Calculated properties

Rb3NiNp2O9 (P-3m1, #164) by r2SCAN+U → energy above hull 103 meV/atom, states at Fermi level 0.74 per eV per atom, unenhanced Sommerfeld coefficient 26.4 mJ/(mol K²), density 7.07 g/cm³, formation energy with spin-orbit coupling -2.501 eV/atom
MgZnPdO4 (Imma, #74) by r2SCAN → isochoric heat capacity (50 K) 13.3 J/(mol K), isochoric heat capacity (100 K) 42.0 J/(mol K), isochoric heat capacity (200 K) 95.9 J/(mol K), isochoric heat capacity (298 K) 128.1 J/(mol K), isochoric heat capacity (600 K) 160.3 J/(mol K), isochoric heat capacity (1000 K) 169.4 J/(mol K)
CoRh6Ir (P4/mmm, #123) by r2SCAN → energy above hull 21 meV/atom, cohesive energy 5.56 eV/atom, states at Fermi level 0.98 per eV per atom, unenhanced Sommerfeld coefficient 18.48 mJ/(mol K²), density 13.33 g/cm³, formation energy with spin-orbit coupling -0.002 eV/atom
kyawthuite (BiSbO4) (C2/c) by r2SCAN → vibrational entropy (50 K) 12.6 J/(mol K), vibrational entropy (100 K) 37.2 J/(mol K), vibrational entropy (200 K) 86.4 J/(mol K), vibrational entropy (298 K) 128.4 J/(mol K), vibrational entropy (600 K) 219.0 J/(mol K), vibrational entropy (1000 K) 292.2 J/(mol K)
V2Al (I4/mcm, #140) by PBEsol+DMFT → electronic heat capacity coefficient γ 12.606 mJ/(mol K²)
AgScZrSe4 (Imma, #74) by r2SCAN+rVV10 → isochoric heat capacity (50 K) 63.7 J/(mol K), isochoric heat capacity (100 K) 121.1 J/(mol K), isochoric heat capacity (200 K) 157.5 J/(mol K), isochoric heat capacity (298 K) 166.6 J/(mol K), isochoric heat capacity (600 K) 172.2 J/(mol K), isochoric heat capacity (1000 K) 173.6 J/(mol K)
Ba2Au2AsP (P-6m2) by r2SCAN+rVV10 → energy above hull 6 meV/atom, cohesive energy 4.17 eV/atom, states at Fermi level 0.06 per eV per atom, unenhanced Sommerfeld coefficient 0.84 mJ/(mol K²), density 8.17 g/cm³, formation energy with spin-orbit coupling -1.057 eV/atom
SrNiAuCd (R3m, #160), (11-20)-plane biaxial strain: +1.5% by PBEsol+DMFT → electronic heat capacity coefficient γ 5.516 mJ/(mol K²)
Y2Ga3Sn (Pmm2) by r2SCAN → energy above hull 69 meV/atom, cohesive energy 4.01 eV/atom, states at Fermi level 0.30 per eV per atom, unenhanced Sommerfeld coefficient 4.26 mJ/(mol K²), density 6.32 g/cm³, formation energy with spin-orbit coupling -0.671 eV/atom
TaCo3 (I4/mmm, #139) by PBEsol+DMFT → electronic heat capacity coefficient γ 30.960 mJ/(mol K²)
a-Ge–Sb–Te–S (15 at.% Ge, 17 at.% Sb, 47 at.% Te and 21 at.% S) by r2SCAN+rVV10 (remark: a learned potential made the glass) → vibrational entropy at 300 K 5.32 k_B per atom, zero-point energy 24.5 meV/atom
Hf2N2S (Immm) by r2SCAN → vibrational entropy (50 K) 10.5 J/(mol K), vibrational entropy (100 K) 35.0 J/(mol K), vibrational entropy (200 K) 79.5 J/(mol K), vibrational entropy (298 K) 115.5 J/(mol K), vibrational entropy (600 K) 191.5 J/(mol K), vibrational entropy (1000 K) 252.5 J/(mol K)